Calculated properties

Formula, Space group, Functional, Remark, Result
Ti₅In₄Ge, P4/mmm, DFT-PBEsol, -, volume of the unit cell (Z = 1) 178.0 Å³
monoclinic LiVO3, C2/c, DFT (r2SCAN), -, unit cell volume (40 atoms) 464.8 Å³
ordered Rb₀.₅Cs₀.₅ISe₃, Pm, DFT-PBEsol, -, cell volume (10 atoms) 351.8 Å³
MgTi₃V₉O₁₆, R3̄m, r2SCAN+U, -, "unit cell volume (hexagonal axes, 87 atoms) 931.8 Å³"
BiGeSe4, P-1, r2SCAN+rVV10, -, volume of the unit cell (Z = 2) 337.9 Å³; volume per atom 28.16 Å³
CrMnB, C2/c, DFT (r2SCAN), -, volume of the conventional unit cell 226.8 Å³; number of atoms in the cell 24
Zr₆Ni₂ON, C2/m, PET-OMAD-S (machine-learned potential), -, cell volume V 313.2 Å³; number of formula units Z 2
L10 VPt, -, DFT-PBEsol, -, cell volume 27.55 Å³; number of atoms in the cell 2
HfTaC₂, R3̄m, DFT-PBE, -, volume of the unit cell (hexagonal axes) 141.8 Å³; number of atoms in the cell 12; volume per atom 11.82 Å³
tungsten diarsenide, C2/m, DFT-PBE, -, volume of the conventional unit cell (12 atoms) 208.1 Å³; volume per atom 17.34 Å³
Tl4Au6S5, P31m, PET-OMat-S (machine-learned potential), -, cell volume V 440.3 Å³; number of atoms in the cell 15; volume per atom 29.36 Å³
CaFeO2Cl, C2/m, DFT-PBE, -, unit cell volume (20 atoms) 330.6 Å³
Rh₂CuAl₂, P3m1, MACE-MPA-0 (machine-learned potential), -, unit cell volume (Z = 1) 76.72 Å³; volume per atom 15.34 Å³
CdSe, Cmc21, PET-OMAD-S (machine-learned potential), -, unit cell volume (Z = 4) 225.3 Å³; volume per atom 28.16 Å³
CuAg₃Si₂S₂Se₄, P1, DFT-PBEsol, -, unit cell volume 258.9 Å³; number of formula units Z 1; volume per atom 21.58 Å³
ZrTi5NbBi, Amm2, PET-OMat-S (machine-learned potential), -, volume of the conventional unit cell (Z = 2) 303.3 Å³
CoTeO₄, I4₁md, r2SCAN+U, -, unit cell volume 267.6 Å³; number of atoms in the cell 24
W₂SnP, P4mm, DFT-PBEsol, -, unit cell volume (Z = 1) 65.13 Å³; volume per atom 16.28 Å³
Ta₂VCu, P4₂/mmc, optB88-vdW, -, unit cell volume (Z = 2) 125.9 Å³
Zr3N, P6322, DFT-PBE, -, unit cell volume 146.4 Å³; number of formula units Z 2
ordered Mg₀.₂Cd₀.₂Zn₀.₆Se, Imm2, MACE-MPA-0 (machine-learned potential), -, conventional cell volume 512.4 Å³; number of atoms in the cell 20
ordered Mg₀.₅Zn₀.₅HfPt₂, R3̄m, DFT (r2SCAN), -, unit cell volume (hexagonal axes) 399.4 Å³; number of atoms in the cell 24; volume per atom 16.64 Å³
SnNbO3, P2/c, r2SCAN+rVV10, -, cell volume (80 atoms) 1154 Å³
K₂MnSe₂, Ibam, DFT (r2SCAN), not the ground state, volume of the conventional unit cell 612.0 Å³; number of formula units Z 4
CsLiO, Cmce, r2SCAN+rVV10, -, conventional cell volume 463.9 Å³; number of atoms in the cell 24
PdIrGeSi, Cmmm, hybrid DFT (HSE06), -, volume of the unit cell (16 atoms) 234.8 Å³; volume per atom 14.67 Å³
Mg₂Zr₃Cu, P4/mmm, MACE-MPA-0 (machine-learned potential), -, volume of the conventional unit cell (6 atoms) 126.0 Å³
zincblende gallium arsenide, -, PBEsol+D3(BJ), -, unit cell volume 179.6 Å³; number of formula units Z 4; volume per atom 22.45 Å³
Cs2TeBr4I2, C2/m, PET-OMAD-S+D3(BJ) (machine-learned potential), -, unit cell volume (18 atoms) 635.3 Å³; volume per atom 35.29 Å³
HfInZn, P4/nmm, revTPSS, -, cell volume 119.3 Å³; number of atoms in the cell 6
Cd₄SSe₃, Pm, PET-MAD-S 1.6 (machine-learned potential), -, cell volume 223.3 Å³; number of formula units Z 1; volume per atom 27.92 Å³
Hf₃GeN, Cmcm, r2SCAN+rVV10, -, unit cell volume 319.6 Å³; number of atoms in the cell 20; volume per atom 15.98 Å³